Simulation summary

SrAu5Sb2 (Immm, no. 71) | r2SCAN | EFG Vzz (Sr): 4.67 ×10²¹ V/m² | EFG asymmetry (Sr): 0.35 | Sr NQCC (absolute value): 34.4 MHz | highest pure quadrupole resonance frequency of strontium: 5.68 MHz | EFG Vzz (Sb): 1.12 ×10²¹ V/m² | EFG asymmetry (Sb): 0.57
K7CaLu2B15O30 (R32) | r2SCAN | avg. Bader charge (K): 0.89 e | avg. Bader charge (Ca): 1.65 e | avg. Bader charge (Lu): 2.29 e | avg. Bader charge (B): 2.42 e | avg. Bader charge (O): -1.62 e
(001) DyFe2Ge2 surface (I4/mmm, no. 139), terminated by a half-occupied layer of Dy, with Ge beneath | r2SCAN (remark: 4f moments left out) | sphere-integrated magnetic moment of the topmost iron atoms: 2.75 μB
a-SrTiO3, S incorporated on the O site, site-averaged | HSE06 (remark: this method failed its lab check; a learned potential made the glass) | effective Hubbard U in charge state +1: -0.99 eV | effective Hubbard U in charge state 0: 2.54 eV
Na3CrCl6 (P-31c, no. 163) | r²SCAN+U | Na-projected ⟨ωph⟩: 152 1/cm | Cr-projected ⟨ωph⟩: 243 1/cm | Cl-projected ⟨ωph⟩: 166 1/cm
TaIrSi (P2_1/m, no. 11) | r2SCAN | nearest-neighbour Ir–Si distance: 2.36 Å | nearest-neighbour Ta–Si distance: 2.63 Å
MgPd3B (Cc, no. 9) | r2SCAN | n(Pd 4d) per atom summed over filled states: 9.3 | mean energy of the filled palladium 4d states measured from the Fermi level: -3.47 eV | n(B 2p) per atom summed over filled states: 2.5 | mean energy of the filled boron 2p states measured from the Fermi level: -4.53 eV
Au5SnSi (P4/mmm, no. 123), Mössbauer signal from 119Sn nuclei | r2SCAN | Sn isomer shift relative to CaSnO3 or SnO2: 2.32 mm/s | tin quadrupole splitting Δ: 0.25 mm/s | EFG Vzz (Sn): -3.01 ×10²¹ V/m² | EFG asymmetry (Sn): 0.00
CsCaMnCl6 (C2) | r²SCAN+U+rVV10 | volume per atom: 32.5 Å³ per atom
W6AlGe (Pm-3, no. 200) | r2SCAN | ΔEf: 0.03 eV/atom
GdZn3As3 (P6_3/mmc, no. 194) | r2SCAN | average gadolinium spin moment with its induced spin polarisation included: 7 μB
Ca3RuO6 (P21/c) | HSE06 | maximum hole effective mass over all directions: 13 m_0 | hole density-of-states effective mass: 5.1 m_0 | effective density of states at the valence band edge at 300 K: 2.8e+20 cm⁻³
CoAuF5 (C2/c, no. 15) | r²SCAN+U | energy separation to the next valence band of the same spin: 0.18 eV
Y3AlO6 (Cmc2_1, no. 36), interstitial Al | r²SCAN with HSE06 band edges (remark: further charges may be stable) | no. of unpaired electrons for defect charge +3: 0.00 | no. of unpaired electrons for defect charge +1: 0.00 | no. of unpaired electrons for defect charge 0: 1 | no. of unpaired electrons for defect charge -1: 0.00
TlBiVCl6 (P-31c) | r²SCAN+U+rVV10 | Curie–Weiss temperature: -2.1 K
Y3RhIn2Al3 (P-62m, no. 189) | PBEsol | C44: 77.30 GPa | Hill-averaged Poisson ratio: 0.233 | polycrystalline longitudinal elastic wave velocity vl: 5.202 km s⁻¹ | transverse sound velocity vt of the polycrystalline aggregate: 3.069 km s⁻¹ | ΘD (elastic): 365.5 K
Sr6YFe(BO3)6 (R-3) | r²SCAN+U | √⟨u_c²⟩ of B at 298 K: 0.074 Å | r.m.s. amplitude of thermal vibration of B transverse to the c-axis at T = 298 K: 0.078 Å | √⟨u_c²⟩ of O at 298 K: 0.086 Å | r.m.s. amplitude of thermal vibration of O transverse to the c-axis at T = 298 K: 0.096 Å
CaFe2O4-type magnesium aluminum oxide, Si incorporated on the Al sublattice, 4c site (0.09, 0.25, 0.9) | r²SCAN with HSE06 band edges | no. of unpaired electrons for defect charge +1: 0.00 | no. of unpaired electrons for defect charge 0: 1 | no. of unpaired electrons for defect charge -1: 0.00
ZrSPo (Pnma, no. 62), uniaxial strain ∥ [100]: +3%, transverse dimensions constant | HSE06+D3(BJ) | computed band gap Eg: 0.00 eV
hexagonal Bi2Ge2Te5 (P-3m1, no. 164) | HSE06 | computed band gap Eg: 0.00 eV
CdZn3Se4 (Amm2, no. 38), interstitial Se | r²SCAN+rVV10 with HSE06 band edges | zero-phonon line energy E_ZPL for capture of an electron by the defect with charge +1: 1.84 eV | structural relaxation energy after a defect of charge +1 captures an electron: 0.31 eV | ⟨ħω⟩ (e⁻ capture, initial q = +1): 22 meV | S (Huang–Rhys, lower bound) for e⁻ capture at q = +1: 14.3 | classical CC-diagram barrier to nonradiative electron trapping by a defect of charge +1: 1.90 eV | luminescence peak if a centre of charge +1 captures an electron radiatively: 1.53 eV
BaPdGeSi2 (I4mm, no. 107) | PBEsol | density of states within about 0.2 eV of the Fermi energy: 0.336 states/eV per atom | G_Hill: 49.26 GPa | Young's modulus (Voigt–Reuss–Hill average): 124.1 GPa | C11: 148.6 GPa | C12: 55.28 GPa | C13: 56.59 GPa
AuRhTe2 (R-3m, no. 166) | r²SCAN+rVV10 | nearest-neighbour Au–Te distance: 2.58 Å | nearest-neighbour Rh–Te distance: 2.64 Å
YMg14Fe (Amm2, no. 38) | r2SCAN | local magnetic moment on Y: -0.14 μB | local magnetic moment on Fe: 3.04 μB